Simulation summary

Compound & Space group & System & Method & Result \\
\hline
orthorhombic PdSrH4 & #71 & - & HSE & lowest ω_opt(Γ) (< 0 if imaginary) 102.7 cm^-1 \\
tetragonal CuGdOSe & #129 & ε_[100] = +1.5%, uniaxial & HSE & lowest ω_opt(Γ) (< 0 if imaginary) 50.74 cm^-1 \\
Cu2CdSiSe4 & I-42m & - & GGA-PBEsol & lowest ω_opt(Γ) (< 0 if imaginary) 43.40 cm^-1; directionally averaged lattice thermal conductivity κL at 300 K 3.713 W/(m K); lattice thermal conductivity perpendicular to the c axis at 300 K 3.958 W/(m K); c-axis lattice thermal conductivity at 300 K 3.225 W/(m K); average κL at 300 K (isotopically pure) 3.752 W/(m K) \\
tetragonal AlCuBe2Te4 & #121 & under 4.5 GPa pressure & HSE & lowest ω_opt(Γ) (< 0 if imaginary) 74.85 cm^-1 \\
Co4Pt3Pd2Ni & P4/mmm & - & GGA-PBEsol & lowest ω_opt(Γ) (< 0 if imaginary) 51.42 cm^-1 \\
rhombohedral Pb4SnSe4Te & #160 & - & DFT-LDA & lowest ω_opt(Γ) (< 0 if imaginary) 32.39 cm^-1 \\
wurtzite-derived Zn2PN3 & - & ε_[100] = -1%, uniaxial & GGA-PBEsol & lowest ω_opt(Γ) (< 0 if imaginary) 127.5 cm^-1; one-third of the trace of the high-frequency dielectric tensor 5.461; long-wavelength index of refraction (isotropic average) 2.337 \\
monoclinic Ta2MgS6 & #12 & - & MACE-MPA-0 (machine-learned potential) & lowest ω_opt(Γ) (< 0 if imaginary) -29.41 cm^-1 \\
rhombohedral Hg4MgS4Se & #160 & biaxially strained by +0.8% in the (0001) plane & r²SCAN & lowest ω_opt(Γ) (< 0 if imaginary) 18.61 cm^-1 \\
trigonal Al3CuTi2 & #156 & - & PET-OMat-S (machine-learned potential) & lowest ω_opt(Γ) (< 0 if imaginary) 67.49 cm^-1 \\
rhombohedral ZnHg2BeTe4 & #160 & - & MACE-MPA-0 (machine-learned potential) & lowest ω_opt(Γ) (< 0 if imaginary) 21.83 cm^-1 \\
Na2SnF6 & P-31m & - & PET-MAD-S 1.6 (machine-learned potential) & lowest ω_opt(Γ) (< 0 if imaginary) 57.90 cm^-1 \\
rhombohedral BaSbO3 & #148 & biaxially strained by -2.25% in the (11-20) plane & SevenNet-0 (machine-learned potential) & lowest ω_opt(Γ) (< 0 if imaginary) 53.77 cm^-1 \\
cubic SnLi3 & #225 & under 3 GPa pressure & HSEsol & lowest ω_opt(Γ) (< 0 if imaginary) 246.1 cm^-1 \\
Zr3P2O3 & Cmcm & - & SevenNet-l3i5 (machine-learned potential) & lowest ω_opt(Γ) (< 0 if imaginary) -265.3 cm^-1 \\
tetragonal Al4Pt & #139 & - & EAM (force field) & lowest ω_opt(Γ) (< 0 if imaginary) 83.63 cm^-1 \\
tetragonal AlAu2Zn & #123 & - & GGA-PBEsol & lowest ω_opt(Γ) (< 0 if imaginary) 46.50 cm^-1 \\
monoclinic HgAs2S4 & #12 & - & GGA-PBEsol & lowest ω_opt(Γ) (< 0 if imaginary) -34.09 cm^-1 \\
tetragonal HgCuAgGeSe4 & #82 & biaxially strained by +0.5% in the (100) plane & GGA-PBEsol & lowest ω_opt(Γ) (< 0 if imaginary) 25.64 cm^-1 \\
tetragonal Ga4P2AsSb & #115 & - & GFN1-xTB (tight binding) & lowest ω_opt(Γ) (< 0 if imaginary) 40.30 cm^-1 \\
CaTi2Pt2 & I4/mmm & on the lattice of CaZr2Pt2 & r²SCAN & lowest ω_opt(Γ) (< 0 if imaginary) 91.87 cm^-1 \\
Hf3SSe4Te & P3m1 & +1% uniaxial strain along [11-20], other dimensions held & rVV10 & lowest ω_opt(Γ) (< 0 if imaginary) 17.34 cm^-1 \\
BaTa2F6 & P-31m & on the lattice of BaV2F6 & r²SCAN & lowest ω_opt(Γ) (< 0 if imaginary) -143.1 cm^-1 \\
monoclinic Mg2Be2Se3S & #8 & - & PET-MAD-S 1.6+D3(BJ) (machine-learned potential) & lowest ω_opt(Γ) (< 0 if imaginary) 65.55 cm^-1 \\